Calculated properties

1. Ti2CuN (space group P6_3/mmc): r2SCAN, harmonic r2SCAN first phonon gap ω_top/ω_bottom (no gap = 1) 1.39, zero-point energy (r2SCAN) 55.9 meV per atom, vibrational entropy S_vib at 298 K (r2SCAN) 94.0 J/(mol K)
2. Ba2HgTe2 (space group P4/nmm): r2SCAN+rVV10, harmonic r2SCAN first phonon gap ω_top/ω_bottom (no gap = 1) 1, zero-point energy (r2SCAN) 13.2 meV per atom, vibrational entropy S_vib at 298 K (r2SCAN) 273.0 J/(mol K)
3. Hf2Si3 (space group P-4m2): r2SCAN, harmonic r2SCAN first phonon gap ω_top/ω_bottom (no gap = 1) 1.26, zero-point energy (r2SCAN) 42.1 meV per atom, vibrational entropy S_vib at 298 K (r2SCAN) 141.0 J/(mol K)
4. La4N3F (space group Cmmm): r2SCAN+rVV10, harmonic r2SCAN first phonon gap ω_top/ω_bottom (no gap = 1) 1, zero-point energy (r2SCAN) 37.6 meV per atom, vibrational entropy S_vib at 298 K (r2SCAN) 237.6 J/(mol K)
5. Sr2MgRuSi2 (space group P4/nmm): r2SCAN, harmonic r2SCAN first phonon gap ω_top/ω_bottom (no gap = 1) 1, zero-point energy (r2SCAN) 35.6 meV per atom, vibrational entropy S_vib at 298 K (r2SCAN) 186.0 J/(mol K)
6. In2TeSe4 (space group I4/m): r2SCAN, harmonic r2SCAN first phonon gap ω_top/ω_bottom (no gap = 1) 1, zero-point energy (r2SCAN) 23.1 meV per atom, vibrational entropy S_vib at 298 K (r2SCAN) 296.1 J/(mol K)
7. Ba6ZrO8 (space group Fm-3m): r2SCAN, harmonic r2SCAN first phonon gap ω_top/ω_bottom (no gap = 1) 1.15, zero-point energy (r2SCAN) 39.2 meV per atom, vibrational entropy S_vib at 298 K (r2SCAN) 470 J/(mol K)
8. AlHf3N2 (space group P6_3/mmc): r2SCAN, harmonic r2SCAN first phonon gap ω_top/ω_bottom (no gap = 1) 1.42, zero-point energy (r2SCAN) 52.5 meV per atom, vibrational entropy S_vib at 298 K (r2SCAN) 148.2 J/(mol K)
9. MgBeMn2Ga4Mo3O16 (space group P3m1): harmonic phonons (r2SCAN, with PBEsol+U's Born charges) r2SCAN first phonon gap ω_top/ω_bottom (no gap = 1) 1.03, zero-point energy (r2SCAN) 74.8 meV per atom, vibrational entropy S_vib at 298 K (r2SCAN) 432 J/(mol K), harmonic vibrational heat capacity at 298 K calculated with r2SCAN 489 J/(mol K)
10. BeScAlTiO6 (space group Pna2_1): r2SCAN, harmonic r2SCAN first phonon gap ω_top/ω_bottom (no gap = 1) 1, zero-point energy (r2SCAN) 85.0 meV per atom, vibrational entropy S_vib at 298 K (r2SCAN) 128 J/(mol K)
11. KMn4O8 (space group Cm), element: K: r2SCAN, harmonic r2SCAN first phonon gap ω_top/ω_bottom (no gap = 1) 1.03, zero-point energy (r2SCAN) 74.2 meV per atom, vibrational entropy S_vib at 298 K (r2SCAN) 211 J/(mol K), potassium phonon band centre ωav (r2SCAN) 122 cm^-1, r²SCAN average force constant of potassium 44 N/m, square root of the one-axis MSD of potassium atoms at 0 K calculated with the r²SCAN functional 0.0669 Å
12. NbNiB3 (space group Cmcm): r2SCAN, harmonic r2SCAN first phonon gap ω_top/ω_bottom (no gap = 1) 1.48, zero-point energy (r2SCAN) 81.4 meV per atom, vibrational entropy S_vib at 298 K (r2SCAN) 76.0 J/(mol K)